Calculated properties

Q: What does r2SCAN+rVV10 give for Rb₂BaPaS₄ [P2/m]?
A: The computed bandgap is 0.6 eV.

Q: What does r2SCAN+rVV10 give for Ba8Bi4O3 [I4/mmm]?
A: The minimum barium–oxygen bond distance d_min is 2.43 Å and the minimum barium–bismuth bond distance d_min is 3.54 Å.

Task: estimate the r2SCAN+rVV10 result for Ag₈SnTe₆ [Pmn2₁].
Answer: mean energy of the filled tellurium 5s states measured from the valence band edge -11.25 eV, Te 5p electron count per atom (filled states) 4.6 and mean energy of the filled tellurium 5p states measured from the valence band edge -2.70 eV

Q: What does r2SCAN+U+rVV10 give for nickel dioxide [P6₃mc]?
A: The pressure derivative of the band gap is -63.5 meV/GPa, the computed V(dE_g/dV) is 2.95 eV, the computed change in the smallest direct energy gap per unit volumetric strain is 1.65 eV and the modulus of hydrostatic compression is 46.5 GPa.

Q: What does r²SCAN give for β-Ge3N4 [P63/m] (temperature: 300)?
A: The lattice thermal conductivity along [001] at room temperature obtained by solving the BTE with r2SCAN force constants is 103.30 W/m·K.

Task: estimate the r2SCAN+rVV10 result for PbPuBr6 [C2/m].
Answer: hole effective mass at 2° from [101] 0.48 m_e, hole effective mass at 2° from [101̄] 1.2 m_e and b-axis hole mass mh,b 5.7 m_e

Q: What does r²SCAN give for Pt₂GaSi₂ [P6₃/mmc]?
A: The Pt 5d electron count per atom (filled states) is 8.9, the centre of gravity of the occupied Pt 5d states with respect to the Fermi energy is -4.71 eV, the Ga 4s electron count per atom (filled states) is 1.3, the centre of gravity of the occupied Ga 4s states with respect to the Fermi energy is -6.50 eV, the Ga 4p electron count per atom (filled states) is 2.2 and the centre of gravity of the occupied Ga 4p states with respect to the Fermi energy is -3.79 eV.

Q: What does r2SCAN+rVV10 give for the La₃TaO₇(110)/RbPrSe₂(0001) interface?
A: The W_sep is 1.20 J m-2, the minimum distance across the interface d_min is 2.56 Å and the interfacial dipole is 1.50 eV.

Task: estimate the r²SCAN result for Ca₃YZr₂As₆ [C2/m].
Answer: Y 4d electron count per atom (filled states) 2.0, Zr 4d electron count per atom (filled states) 2.7, As 4s electron count per atom (filled states) 1.7, centre of gravity of the occupied As 4s states with respect to the Fermi energy -9.92 eV, As 4p electron count per atom (filled states) 4.2 and centre of gravity of the occupied As 4p states with respect to the Fermi energy -1.80 eV

Q: What does r²SCAN give for Y₂PdPt₅ [Pbam]?
A: The electric field gradient Vzz at Y is -0.87 ×10²¹ V/m², the ηQ(Y) is 0.12, the electric field gradient Vzz at Pd is -7.31 ×10²¹ V/m², the ηQ(Pd) is 0.05, the abs(CQ) for Pd is 117 MHz and the highest pure quadrupole resonance frequency of palladium is 35.0 MHz.

Task: estimate the r2SCAN+rVV10 result for Cs₃AuTe₂ [R3̄c].
Answer: constant-volume specific heat (Cv, 298 K) 0.174 J g⁻¹ K⁻¹

Q: What does HSE06 give for Sc₂SiS [Cmcm]?
A: The computed bandgap is 0.0 eV.

Task: estimate the r²SCAN result for CaTa₂Ir₂ [I4/mmm].
Answer: ΔHf -0.6 eV atom⁻¹

Q: What does HSE06 give for Pd₂Se₃ [Pmmn]?
A: The computed bandgap is 0.9 eV.

Task: estimate the r²SCAN result for NaPdAlF6 [P-31c].
Answer: electron mass m* in the basal (ab) plane 22 m_e

Q: What does r²SCAN give for K₂(O₂)Cl [I4/mmm]?
A: The E_hull is 43 meV/atom, the cohesive energy per atom is 3.15 eV atom⁻¹ and the calculated density is 2.37 g/cm³.

Task: estimate the PBEsol result for the (101) surface of Pd4Ag3 [I4/mmm] (8.3 Å film).
Answer: specific surface energy 1.6 J m-2

Task: estimate the r²SCAN result for Sr₂PtIrO₆ [C2/m].
Answer: minimum iridium–oxygen bond distance d_min 1.89 Å, minimum platinum–oxygen bond distance d_min 1.99 Å and minimum strontium–oxygen bond distance d_min 2.46 Å

Q: What does r²SCAN give for ScPdAuZn [F4̄3m]?
A: The V/N is 17 Å³/atom.

Q: What does r²SCAN give for PdPt5Bi [P4/mmm]?
A: The plasma energy ħω_p is 5.57 eV, the Fermi velocity vF (rms) is 4.91 ×10⁵ m/s, the product of electrical resistivity ρ and carrier mean free path λ is 9.21 ×10⁻¹⁶ Ω m², the minimum plasma energy ħω_p is 4.92 eV, the ωp,max is 5.86 eV and the figure of merit ρλ along the optimal transport axis is 8.13 ×10⁻¹⁶ Ω m².

Q: What does r²SCAN give for Cd₂ZnO₃ [Imm2]?
A: The b-axis hole mass mh,b is 1.4 m_e, the effective mass of holes in the c direction is 1.7 m_e and the hole effective mass along the a axis is 2.3 m_e.

Task: estimate the r²SCAN result for Ca2Au2Al [C2/c].
Answer: 3d-projected local density of states at the Fermi level per eV per calcium atom 0.45, 5d-projected local density of states at the Fermi level per eV per gold atom 0.095 and 3p-projected local density of states at the Fermi level per eV per aluminum atom 0.85

Task: estimate the r2SCAN+U result for Ba₄ScU₃O₁₂ [C2/m].
Answer: U 5f electron count per atom (filled states) 2.7, mean energy of the filled uranium 5f states measured from the valence band edge -2.14 eV, O 2p electron count per atom (filled states) 4.9 and mean energy of the filled oxygen 2p states measured from the valence band edge -4.45 eV

Task: estimate the r2SCAN with HSE06 band edges result for P on S's site in NaBS2 [R-3c] (site 18e at 0.88 0 0.25, in the growth that favours it most).
Answer: E_form at the VBM (q = +1) 1.78 eV, E_form at the VBM (q = 0) 2.15 eV and E_form at the VBM (q = -1) 3.24 eV

Task: estimate the r2SCAN with spin–orbit coupling result for electron transport in strontium metaborate [Pbcn].
Answer: absolute Seebeck coefficient S(T = 900 K) at doping level N = 1e+18 cm⁻³ -556 uV/K, absolute Seebeck coefficient S(T = 900 K) at doping level N = 1e+19 cm⁻³ -359 uV/K and absolute Seebeck coefficient S(T = 900 K) at doping level N = 1e+20 cm⁻³ -172 uV/K

Q: What does GFN1-xTB (tight binding) give for Pb6STe2Se3 [C2/m]?
A: The V/N is 27 Å³/atom.

Q: What does r2SCAN+rVV10 with HSE06 band edges give for Fm-3m BaS(100) on Pmc21 ScAlN2(010) [wurtzite (10-10)]?
A: The band offset VBM(BaS) − VBM(ScAlN₂) is -0.78 eV and the band offset CBM(BaS) − CBM(ScAlN₂) is -1.93 eV.

Task: estimate the r²SCAN result for MgCo4B4 [P42/nmc].
Answer: calculated density 6.23 g/cm³, energy relative to competing phases 48 meV/atom, cohesive energy per atom 5.26 eV atom⁻¹ and Fermi-level density of states 0.35 per eV per atom

Task: estimate the r²SCAN result for Ti₂MoSn [P4/mmm].
Answer: Fermi-level density of states 0.56 per eV per atom

Task: estimate the r2SCAN+U shifted to the HSE06 gap result for CoRuF6 [R-3].
Answer: computed optical absorption onset relative to Eg 0.03 eV, direct absorption edge (α = 10 μm⁻¹) 3.49 eV, absorption coefficient at 589 nm from direct transitions 0.00 per μm and ideal solar cell efficiency η (thickness L = 0.5 μm, direct absorption) 6.4 %

Q: What does r2SCAN+rVV10 give for the InGaP₂(112) [zincblende (110)]/CdSnP₂(110) interface, coincidence cell 3?
A: The W_sep is 1.68 J m-2, the closest atomic contact across the interface is 2.36 Å and the interfacial dipole is 0.01 eV.

Q: What does optB88-vdW give for NbIrCo2 [Amm2] (-1% uniaxial strain along [010])?
A: The computed bandgap is 0.0 eV.